DFT results

According to r2SCAN+SOC, holes in tetragonal SnIn₂Se in I-42d, tetragonal (remark: The undoped crystal's own electrons and holes change the coefficient by 10 μV/K or more up to 10¹⁹ per cm³ at 300 K, up to 10²⁰ at 600 K and up to 10²⁰ at 900 K, and the second set's often at heavier doping and lower temperature too. Those values, of which some even have their sign reversed, hang on the gap, and on giving electrons and holes the same relaxation time. r2SCAN can close a real gap) has a (S²σ/τ)_max at room temperature of 11 ×10¹⁰ W/(m K² s), a (S²σ/τ)_max at T = 600 K of 30 ×10¹⁰ W/(m K² s) and a (S²σ/τ)_max at T = 900 K of 46 ×10¹⁰ W/(m K² s).

At the HSE06+SOC level, holes in hexagonal RbCdCO₃F in P-6c2, hexagonal (remark: The holes are so heavy that they may hop rather than move in bands, which the calculation assumes) shows a (S²σ/τ)_max at room temperature of 23 ×10¹⁰ W/(m K² s), a (S²σ/τ)_max at T = 600 K of 24 ×10¹⁰ W/(m K² s) and a (S²σ/τ)_max at T = 900 K of 23 ×10¹⁰ W/(m K² s).

At the r2SCAN+SOC level, electron transport in orthorhombic WO₃ in P2₁2₁2₁, orthorhombic shows a (S²σ/τ)_max at room temperature of 13 ×10¹⁰ W/(m K² s), a (S²σ/τ)_max at T = 600 K of 31 ×10¹⁰ W/(m K² s) and a (S²σ/τ)_max at T = 900 K of 62 ×10¹⁰ W/(m K² s).

According to HSE06+SOC, electron transport in triclinic ordered CuIn₀.₅Al₀.₅Se₁.₅S₀.₅ in P1, triclinic has a (S²σ/τ)_max at room temperature of 1.6 ×10¹⁰ W/(m K² s), a (S²σ/τ)_max at T = 600 K of 4.2 ×10¹⁰ W/(m K² s) and a (S²σ/τ)_max at T = 900 K of 7.6 ×10¹⁰ W/(m K² s).